Calculations on AgRuO3 [Pmmm] with r2SCAN yield a maximum ρλ over the transport axes of 20.6 ×10⁻¹⁶ Ω m².

With r2SCAN, we obtain for TaNi8Rh6 [P-1] a maximum ρλ over the transport axes of 15.1 ×10⁻¹⁶ Ω m² and a transport spin polarisation of -5 %.

With r2SCAN, we obtain for CrRh5Pt6 [Immm] a maximum ρλ over the transport axes of 6.93 ×10⁻¹⁶ Ω m² and a transport spin polarisation of -44 %.

With r2SCAN, we obtain for Ba2CaAg2 [P4/mbm] a maximum ρλ over the transport axes of 33.8 ×10⁻¹⁶ Ω m².

Calculations on Ni3CuGe [Cmcm] with r2SCAN yield a maximum ρλ over the transport axes of 11.4 ×10⁻¹⁶ Ω m².

With r2SCAN, we obtain for HfNb2Fe9 [R-3m] a maximum ρλ over the transport axes of 27.2 ×10⁻¹⁶ Ω m² and a transport spin polarisation of -1 %.

With r2SCAN, we obtain for BaSrCa2Pd [P4/mmm] a maximum ρλ over the transport axes of 28.4 ×10⁻¹⁶ Ω m² and a transport spin polarisation of -24 %.

With r2SCAN, we obtain for Nb2WAu [Cmmm] a maximum ρλ over the transport axes of 15.2 ×10⁻¹⁶ Ω m².

With r2SCAN, we obtain for Ni2RhAl3 [P4/mmm] a maximum ρλ over the transport axes of 10.5 ×10⁻¹⁶ Ω m².

Calculations on AgAuBi [P4/nmm] with r2SCAN yield a maximum ρλ over the transport axes of 13.3 ×10⁻¹⁶ Ω m².

Calculations on La3Pd4Al2 [C2/m] with r2SCAN yield a maximum ρλ over the transport axes of 27.1 ×10⁻¹⁶ Ω m².

Calculations on HfZr2Al [P4/mmm] with r2SCAN yield a maximum ρλ over the transport axes of 16.0 ×10⁻¹⁶ Ω m².

With r2SCAN, we obtain for WIr2Zn [P4/mmm] a maximum ρλ over the transport axes of 10.3 ×10⁻¹⁶ Ω m².

With r2SCAN, we obtain for YPt2O4 [I41/a] a maximum ρλ over the transport axes of 658 ×10⁻¹⁶ Ω m².

Calculations on Sr5Si3H [I4/mcm] with r2SCAN yield a maximum ρλ over the transport axes of 106 ×10⁻¹⁶ Ω m² and a transport spin polarisation of -83 %.

With r2SCAN, we obtain for Ti8AlBi2 [C2/m] a maximum ρλ over the transport axes of 61.9 ×10⁻¹⁶ Ω m².